Calculated properties

[r2SCAN+rVV10] C9H10N2S2 [P-1, no. 2]: energy above the hull (EAH) = 227 meV atom⁻¹, cohesive energy Ec = 4.70 eV/atom, density ρ = 1.44 g/cm3
[r2SCAN] Zr6C5 [C2/m, no. 12]: volume = 14.3 Å³/atom
[r2SCAN+U] CsKPuBr6 [Cc, no. 9]: spontaneous magnetization = 0.14 T
[r2SCAN] Mg2ZrPd2 [Cmmm]: unscreened intraband plasma energy = 5.75 eV, lowest bare plasma energy over all polarisations = 5.39 eV, lowest plasmon energy ħω_pl = 10.30 eV, plasmonic quality factor −ε1/ε2 at 633 nm = 0.62, solar absorptance at zero transmittance = 33 %, daylight transmittance of a 10 nm film = 35 %
[BLYP] CoPtSe4, sheet (remark: doubtful): vacuum work function = 5.31 eV
[rVV10] CdI2-type germanium diiodide: lowest zone-center optical phonon frequency (negative if imaginary) = 62.16 cm⁻¹
[r2SCAN shifted to the HSE06 gap] Ba3Np2PuO9 [C2/m, no. 12]: long-wavelength refractive index = 2.03, ε_inf = 4.12, index of refraction at 589 nm = 2.08, optical anisotropy Δn in the long-wavelength limit = 0.050, birefringence at 589 nm = 0.076, Abbe number = 24
[r2SCAN+rVV10 with HSE06 band edges] Ni(111)/1L MoSe2 contact (remark: this method failed a lab check: a barrier's change between two contacts, against spectra): electron Schottky barrier = 0.796 eV, hole Schottky barrier = 1.009 eV
[r2SCAN+U shifted to the HSE06 gap] CsSrUCl6 [P-31c, no. 163]: n(E ⊥ c) at 589 nm = 1.64, refractive index at 589 nm for light polarized along c = 1.62
[r2SCAN] olivine Mn2GeS4, (110) surface, terminated by half a layer of Mn over 2 S, GeS2, Mn, half a layer of Mn and Mn: surface formation energy = 0.61 J/m^2
[r2SCAN+SOC] ScInS2 [R-3m] (remark: The undoped crystal's own electrons and holes change the coefficient by 10 μV/K or more up to 10¹⁸ per cm³ at 600 K and up to 10¹⁹ at 900 K, and the second set's often at heavier doping and lower temperature too. Those values hang on the gap, and on giving electrons and holes the same relaxation time. r2SCAN usually makes a gap too narrow. HSE06 gives these bands a gap of 0.82 eV): a-axis electrical conductivity per relaxation time σ/τ of the undoped material at 300 K = 1.2e-05 ×10¹⁸ per Ω m s, a-axis electrical conductivity per relaxation time σ/τ of the undoped material at 600 K = 0.013 ×10¹⁸ per Ω m s, a-axis electrical conductivity per relaxation time σ/τ of the undoped material at 900 K = 0.17 ×10¹⁸ per Ω m s, conductivity-to-relaxation-time ratio (undoped, c direction, 300 K) = 3.6e-05 ×10¹⁸ per Ω m s, conductivity-to-relaxation-time ratio (undoped, c direction, 600 K) = 0.035 ×10¹⁸ per Ω m s, conductivity-to-relaxation-time ratio (undoped, c direction, 900 K) = 0.43 ×10¹⁸ per Ω m s
[HSE06] RbNa2UBr6 [R3, no. 146]: calculated E_gap = 3.14 eV